First-principles data

Q: What does r²SCAN+rVV10 give for a-SbTeS (atomic ratio Sb:Te:S = 7:79:14) (remark: a learned potential made the glass)?
A: The cv (harmonic, 500 K) is 0.217 J/(g K) and the cv (harmonic, 600 K) is 0.217 J/(g K).

Q: What does r²SCAN+rVV10 give for a-Hf17.7Ta13.4O68.9 (remark: a learned potential made the glass)?
A: The cv (harmonic, 100 K) is 0.121 J/(g K), the cv (harmonic, 150 K) is 0.177 J/(g K), the cv (harmonic, 200 K) is 0.221 J/(g K), the cv (harmonic, 250 K) is 0.254 J/(g K), the cv (harmonic, 300 K) is 0.279 J/(g K) and the cv (harmonic, 400 K) is 0.311 J/(g K).

Q: What does r²SCAN+rVV10 give for a-GeSbS (atomic ratio Ge:Sb:S = 37:24:39) (remark: a learned potential made the glass)?
A: The cv (harmonic, 500 K) is 0.353 J/(g K) and the cv (harmonic, 600 K) is 0.356 J/(g K).

Q: What does r²SCAN+rVV10 give for a-Si–Al–O–N (33.6 at.% Si, 5 at.% Al, 35 at.% O and 26.4 at.% N) (remark: a learned potential made the glass)?
A: The cv (harmonic, 100 K) is 0.206 J/(g K), the cv (harmonic, 150 K) is 0.360 J/(g K), the cv (harmonic, 200 K) is 0.497 J/(g K), the cv (harmonic, 250 K) is 0.616 J/(g K), the cv (harmonic, 300 K) is 0.716 J/(g K) and the cv (harmonic, 400 K) is 0.867 J/(g K).

Q: What does r²SCAN+rVV10 give for a-Si24.3B10.9O64.9 (remark: a learned potential made the glass)?
A: The cv (harmonic, 100 K) is 0.277 J/(g K), the cv (harmonic, 150 K) is 0.427 J/(g K), the cv (harmonic, 200 K) is 0.557 J/(g K), the cv (harmonic, 250 K) is 0.669 J/(g K), the cv (harmonic, 300 K) is 0.765 J/(g K) and the cv (harmonic, 400 K) is 0.917 J/(g K).

Q: What does r²SCAN+rVV10 give for a-SiB1.406N0.719 (density 2.459 g/cm³) (remark: a learned potential made the glass; the alloy has partly unmixed)?
A: The cv (harmonic, 100 K) is 0.229 J/(g K), the cv (harmonic, 150 K) is 0.412 J/(g K), the cv (harmonic, 200 K) is 0.579 J/(g K), the cv (harmonic, 250 K) is 0.722 J/(g K), the cv (harmonic, 300 K) is 0.841 J/(g K) and the cv (harmonic, 400 K) is 1.02 J/(g K).

Q: What does r²SCAN give for amorphous Co63Ti14Ta12Fe11 (remark: a learned potential made the glass; some cells are partly ordered)?
A: The cv (harmonic, 100 K) is 0.202 J/(g K), the cv (harmonic, 150 K) is 0.266 J/(g K), the cv (harmonic, 200 K) is 0.297 J/(g K), the cv (harmonic, 250 K) is 0.313 J/(g K), the cv (harmonic, 300 K) is 0.323 J/(g K) and the cv (harmonic, 400 K) is 0.333 J/(g K).

Task: estimate the r²SCAN+rVV10 result for a-Ta23.8Hf3.9Sc2.1O70.3 (remark: a learned potential made the glass).
Answer: cv (harmonic, 100 K) 0.128 J/(g K), cv (harmonic, 150 K) 0.188 J/(g K), cv (harmonic, 200 K) 0.235 J/(g K), cv (harmonic, 250 K) 0.270 J/(g K), cv (harmonic, 300 K) 0.297 J/(g K) and cv (harmonic, 400 K) 0.332 J/(g K)

Task: estimate the r²SCAN+rVV10 result for amorphous C65B28H7 at 1.862 g/cm³ (remark: a learned potential made the glass).
Answer: cv (harmonic, 500 K) 1.48 J/(g K) and cv (harmonic, 600 K) 1.65 J/(g K)

Q: What does r²SCAN+rVV10 give for a-Ta20.6Si9.3O70.1 (remark: a learned potential made the glass)?
A: The cv (harmonic, 100 K) is 0.141 J/(g K), the cv (harmonic, 150 K) is 0.210 J/(g K), the cv (harmonic, 200 K) is 0.264 J/(g K), the cv (harmonic, 250 K) is 0.306 J/(g K), the cv (harmonic, 300 K) is 0.339 J/(g K) and the cv (harmonic, 400 K) is 0.385 J/(g K).

Task: estimate the r²SCAN result for amorphous Co81B10P9 (remark: a learned potential made the glass).
Answer: cv (harmonic, 500 K) 0.461 J/(g K) and cv (harmonic, 600 K) 0.467 J/(g K)

Q: What does r²SCAN+rVV10 give for a-Si28P4.6O67.4 (remark: a learned potential made the glass; the cells have voids)?
A: The cv (harmonic, 100 K) is 0.259 J/(g K), the cv (harmonic, 150 K) is 0.407 J/(g K), the cv (harmonic, 200 K) is 0.532 J/(g K), the cv (harmonic, 250 K) is 0.639 J/(g K), the cv (harmonic, 300 K) is 0.730 J/(g K) and the cv (harmonic, 400 K) is 0.869 J/(g K).

Task: estimate the r²SCAN+rVV10 result for a-GaTe (atomic ratio Ga:Te = 11:89) (remark: a learned potential made the glass).
Answer: cv (harmonic, 100 K) 0.172 J/(g K), cv (harmonic, 150 K) 0.188 J/(g K), cv (harmonic, 200 K) 0.196 J/(g K), cv (harmonic, 250 K) 0.199 J/(g K), cv (harmonic, 300 K) 0.201 J/(g K) and cv (harmonic, 400 K) 0.203 J/(g K)

Task: estimate the r²SCAN+rVV10 result for a-Zr–Y–O–N (19.8 at.% Zr, 16.9 at.% Y, 60.2 at.% O and 3.2 at.% N) (remark: a learned potential made the glass).
Answer: cv (harmonic, 500 K) 0.524 J/(g K) and cv (harmonic, 600 K) 0.539 J/(g K)

Q: What does r²SCAN+rVV10 give for a-Bi20.1Nb12.1Ti2.4O65.3 (remark: a learned potential made the glass)?
A: The cv (harmonic, 100 K) is 0.151 J/(g K), the cv (harmonic, 150 K) is 0.208 J/(g K), the cv (harmonic, 200 K) is 0.251 J/(g K), the cv (harmonic, 250 K) is 0.282 J/(g K), the cv (harmonic, 300 K) is 0.305 J/(g K) and the cv (harmonic, 400 K) is 0.333 J/(g K).

Q: What does r²SCAN+rVV10 give for a-SiC0.667 (density 2.644 g/cm³) (remark: a learned potential made the glass)?
A: The cv (harmonic, 100 K) is 0.195 J/(g K), the cv (harmonic, 150 K) is 0.371 J/(g K), the cv (harmonic, 200 K) is 0.526 J/(g K), the cv (harmonic, 250 K) is 0.652 J/(g K), the cv (harmonic, 300 K) is 0.750 J/(g K) and the cv (harmonic, 400 K) is 0.884 J/(g K).

Q: What does r²SCAN+rVV10 give for a-SiC0.641N0.923 (density 3.017 g/cm³) (remark: a learned potential made the glass)?
A: The cv (harmonic, 100 K) is 0.153 J/(g K), the cv (harmonic, 150 K) is 0.311 J/(g K), the cv (harmonic, 200 K) is 0.462 J/(g K), the cv (harmonic, 250 K) is 0.597 J/(g K), the cv (harmonic, 300 K) is 0.711 J/(g K) and the cv (harmonic, 400 K) is 0.883 J/(g K).

Task: estimate the r²SCAN+rVV10 result for a-Zn27.3Ga18.2O54.5 (remark: a learned potential made the glass).
Answer: cv (harmonic, 500 K) 0.574 J/(g K) and cv (harmonic, 600 K) 0.591 J/(g K)

Task: estimate the r²SCAN result for CoNiB metallic glass (atomic ratio Co:Ni:B = 49:35:16) (remark: a learned potential made the glass; some cells are partly ordered).
Answer: cv (harmonic, 500 K) 0.464 J/(g K) and cv (harmonic, 600 K) 0.471 J/(g K)

Task: estimate the r²SCAN result for FeB metallic glass (atomic ratio Fe:B = 68:32) (remark: a learned potential made the glass).
Answer: cv (harmonic, 500 K) 0.555 J/(g K) and cv (harmonic, 600 K) 0.568 J/(g K)

Q: What does r²SCAN+rVV10 give for amorphous Ge25Se48Te27 (remark: a learned potential made the glass)?
A: The cv (harmonic, 100 K) is 0.196 J/(g K), the cv (harmonic, 150 K) is 0.231 J/(g K), the cv (harmonic, 200 K) is 0.248 J/(g K), the cv (harmonic, 250 K) is 0.257 J/(g K), the cv (harmonic, 300 K) is 0.262 J/(g K) and the cv (harmonic, 400 K) is 0.268 J/(g K).

Q: What does r²SCAN+rVV10 give for a-SiB0.5C3.562N1.188 (density 2.788 g/cm³) (remark: a learned potential made the glass; the alloy has partly unmixed)?
A: The cv (harmonic, 500 K) is 1.14 J/(g K) and the cv (harmonic, 600 K) is 1.26 J/(g K).

Q: What does r²SCAN+rVV10 give for amorphous Si54B34C12 at 2.315 g/cm³ (remark: a learned potential made the glass)?
A: The cv (harmonic, 100 K) is 0.275 J/(g K), the cv (harmonic, 150 K) is 0.470 J/(g K), the cv (harmonic, 200 K) is 0.630 J/(g K), the cv (harmonic, 250 K) is 0.754 J/(g K), the cv (harmonic, 300 K) is 0.848 J/(g K) and the cv (harmonic, 400 K) is 0.975 J/(g K).

Task: estimate the r²SCAN+rVV10 result for a-In22.8Ga13.2Al4O60 (remark: a learned potential made the glass).
Answer: cv (harmonic, 100 K) 0.179 J/(g K), cv (harmonic, 150 K) 0.262 J/(g K), cv (harmonic, 200 K) 0.328 J/(g K), cv (harmonic, 250 K) 0.377 J/(g K), cv (harmonic, 300 K) 0.413 J/(g K) and cv (harmonic, 400 K) 0.459 J/(g K)